Simulation summary

[r²SCAN] CuPt2Fe [I4/mmm, No. 139]: magnetisation = 0.86 T, spin polarisation at Fermi level = -30 %
[r²SCAN shifted to the HSE06 gap] AlNaF5 [C2/c, No. 15]: onset of direct absorption at 10 per μm = 1.08 eV, efficiency of an ideal solar cell 0.5 μm thick by direct absorption = 20.3 %
[r²SCAN with HSE06 band edges] LSO (Lu2SiO5), interstitial H (H_i): transition level above valence band (+1/-1) = 4.02 eV, transition level below conduction band (+1/-1) = 2.23 eV
[r²SCAN with HSE06 band edges] zircon-type YAsO4, F on the O site (FO) (remark: further charges may be stable): zero phonon line (hole capture at charge -1) = 3.49 eV, relaxation energy (hole capture at charge -1) = 1.38 eV, mean phonon energy (hole capture at charge -1) = 56 meV, lower bound on the Huang Rhys factor (hole capture at charge -1) = 24.8, classical barrier to nonradiative capture (hole capture at charge -1) = 0.80 eV, emission peak if radiative (hole capture at charge -1) = 2.11 eV
[r²SCAN] MgCaSr2 [Imm2, No. 44]: mean Bader charge (Sr) = 0.97 e, mean Bader charge (Ca) = 0.12 e, mean Bader charge (Mg) = -2.05 e
[r²SCAN+U] MnAg2F8 [C2/m, No. 12]: net magnetic moment = 0.00 μB/atom
[r²SCAN+rVV10 with HSE06 band edges] P42/mnm TiO2(110) on R-3c TeO3(12-32): valence offset (film less substrate) = 0.224 eV, conduction offset (film less substrate) = 0.452 eV
[r²SCAN with HSE06 band edges] MgBa2B6O12 [R-3, No. 148], missing Ba atom (VBa), at the chemical potential limit most favorable to the defect: formation energy with Fermi level at valence band top (charge +1) = 5.58 eV, formation energy with Fermi level at valence band top (charge -1) = 6.09 eV, formation energy with Fermi level at valence band top (charge -2) = 8.58 eV
[r²SCAN] Ni9CoGe2 [P4/mmm, No. 123]: shear modulus = 97.9 GPa, Young's modulus = 255 GPa, Poisson ratio = 0.30, density = 9.28 g/cm³, hydrostatic bulk modulus = 213 GPa, universal anisotropy index = 0.39
[r²SCAN+rVV10] Ba5PI5 [C2/m, No. 12]: formation energy = -1.75 eV/atom
[GGA-PBEsol] α-quartz SiO2 [P3221, No. 154], Er on the Si site (ErSi), 1 out of 9: lattice constant a = 5.228 Å, lattice constant c = 5.532 Å, mean distance from the doped site to its 4 nearest neighbours = 2.043 Å, change in volume per atom = 8.323 %
[r²SCAN] Ag3Sr5 [Fmmm, No. 69], neutral native Ag interstitial (Ag_i), 32-atom supercell, Sr-rich conditions: formation energy = 0.97 eV